Computed values

Q: What does DFT (r2SCAN) give for La8InGa2 (Immm)?
A: The intraband plasma frequency is 2.36 eV, the rms electron group velocity at EF is 2.63 ×10⁵ m/s, the ρ·λ is 24.8 ×10⁻¹⁶ Ω m², the lowest Drude plasma frequency is 2.33 eV, the maximum plasma frequency is 2.38 eV and the ρλ product along the best axis is 23.9 ×10⁻¹⁶ Ω m².

Q: What does r2SCAN+rVV10 give for AgTeSe (R3m)?
A: The intraband plasma frequency is 4.58 eV, the rms electron group velocity at EF is 6.92 ×10⁵ m/s, the ρ·λ is 16.8 ×10⁻¹⁶ Ω m², the lowest Drude plasma frequency is 4.57 eV, the maximum plasma frequency is 4.61 eV and the ρλ product along the best axis is 15.7 ×10⁻¹⁶ Ω m².

Q: What does DFT (r2SCAN) give for RhCu3Ga3 (P63/m)?
A: The intraband plasma frequency is 5.19 eV, the rms electron group velocity at EF is 6.05 ×10⁵ m/s, the ρ·λ is 12.0 ×10⁻¹⁶ Ω m², the lowest Drude plasma frequency is 4.24 eV, the maximum plasma frequency is 6.71 eV and the ρλ product along the best axis is 7.85 ×10⁻¹⁶ Ω m².

Task: estimate the DFT (r2SCAN) result for RuO2F2 (P41212).
Answer: intraband plasma frequency 1.70 eV, rms electron group velocity at EF 1.83 ×10⁵ m/s, ρ·λ 37.5 ×10⁻¹⁶ Ω m², lowest Drude plasma frequency 1.17 eV, maximum plasma frequency 2.43 eV and ρλ product along the best axis 19.8 ×10⁻¹⁶ Ω m²

Task: estimate the DFT (r2SCAN) result for Y2CoRu3 (R-3m).
Answer: intraband plasma frequency 3.78 eV, rms electron group velocity at EF 3.76 ×10⁵ m/s, ρ·λ 14.6 ×10⁻¹⁶ Ω m², lowest Drude plasma frequency 2.48 eV, maximum plasma frequency 4.28 eV and ρλ product along the best axis 11.8 ×10⁻¹⁶ Ω m²

Task: estimate the DFT (r2SCAN) result for PdGa2Al8 (C2/m).
Answer: intraband plasma frequency 8.02 eV, rms electron group velocity at EF 10.7 ×10⁵ m/s, ρ·λ 8.67 ×10⁻¹⁶ Ω m², lowest Drude plasma frequency 7.40 eV, maximum plasma frequency 8.82 eV and ρλ product along the best axis 7.29 ×10⁻¹⁶ Ω m²

Task: estimate the DFT (r2SCAN) result for Mg3HfCo8 (R3m).
Answer: intraband plasma frequency 3.92 eV, rms electron group velocity at EF 3.01 ×10⁵ m/s, ρ·λ 12.4 ×10⁻¹⁶ Ω m², lowest Drude plasma frequency 3.64 eV, maximum plasma frequency 4.05 eV and ρλ product along the best axis 11.4 ×10⁻¹⁶ Ω m²

Q: What does DFT (r2SCAN) give for La8GaGe5 (I-4)?
A: The intraband plasma frequency is 1.34 eV, the rms electron group velocity at EF is 1.96 ×10⁵ m/s, the ρ·λ is 59.7 ×10⁻¹⁶ Ω m², the lowest Drude plasma frequency is 1.26 eV, the maximum plasma frequency is 1.38 eV and the ρλ product along the best axis is 59.6 ×10⁻¹⁶ Ω m².

Task: estimate the DFT (r2SCAN) result for Mn2Ni9Sn (P4/mmm).
Answer: intraband plasma frequency 4.73 eV, rms electron group velocity at EF 4.36 ×10⁵ m/s, ρ·λ 11.7 ×10⁻¹⁶ Ω m², lowest Drude plasma frequency 4.60 eV, maximum plasma frequency 4.79 eV and ρλ product along the best axis 10.8 ×10⁻¹⁶ Ω m²

Q: What does DFT (r2SCAN) give for Ti4Sn2CN (P-3m1)?
A: The intraband plasma frequency is 4.27 eV, the rms electron group velocity at EF is 4.25 ×10⁵ m/s, the ρ·λ is 13.2 ×10⁻¹⁶ Ω m², the lowest Drude plasma frequency is 2.19 eV, the maximum plasma frequency is 4.99 eV and the ρλ product along the best axis is 9.72 ×10⁻¹⁶ Ω m².

Q: What does r2SCAN+rVV10 give for La8Si3Sb3 (C2)?
A: The intraband plasma frequency is 1.86 eV, the rms electron group velocity at EF is 1.98 ×10⁵ m/s, the ρ·λ is 30.8 ×10⁻¹⁶ Ω m², the lowest Drude plasma frequency is 1.29 eV, the maximum plasma frequency is 2.25 eV and the ρλ product along the best axis is 22.5 ×10⁻¹⁶ Ω m².

Task: estimate the DFT (r2SCAN) result for SrZnGe2 (Cmcm).
Answer: intraband plasma frequency 4.53 eV, rms electron group velocity at EF 7.96 ×10⁵ m/s, ρ·λ 21.4 ×10⁻¹⁶ Ω m², lowest Drude plasma frequency 2.29 eV, maximum plasma frequency 5.40 eV and ρλ product along the best axis 14.9 ×10⁻¹⁶ Ω m²

Q: What does DFT (r2SCAN) give for Ba2CaAg6 (P6/mmm)?
A: The intraband plasma frequency is 3.92 eV, the rms electron group velocity at EF is 6.79 ×10⁵ m/s, the ρ·λ is 23.2 ×10⁻¹⁶ Ω m², the lowest Drude plasma frequency is 3.16 eV, the maximum plasma frequency is 4.24 eV and the ρλ product along the best axis is 20.5 ×10⁻¹⁶ Ω m².

Q: What does DFT (r2SCAN) give for LaAgIn6 (Cmmm)?
A: The intraband plasma frequency is 4.81 eV, the rms electron group velocity at EF is 6.90 ×10⁵ m/s, the ρ·λ is 16.0 ×10⁻¹⁶ Ω m², the lowest Drude plasma frequency is 4.47 eV, the maximum plasma frequency is 5.01 eV and the ρλ product along the best axis is 15.3 ×10⁻¹⁶ Ω m².

Task: estimate the r2SCAN+rVV10 result for ZrTe (P4/nmm).
Answer: intraband plasma frequency 2.34 eV, rms electron group velocity at EF 4.02 ×10⁵ m/s, ρ·λ 38.6 ×10⁻¹⁶ Ω m², lowest Drude plasma frequency 1.52 eV, maximum plasma frequency 2.66 eV and ρλ product along the best axis 30.0 ×10⁻¹⁶ Ω m²

Q: What does DFT (r2SCAN) give for RuRhZnGe (F-43m)?
A: The intraband plasma frequency is 6.16 eV, the rms electron group velocity at EF is 8.27 ×10⁵ m/s and the ρ·λ is 11.0 ×10⁻¹⁶ Ω m².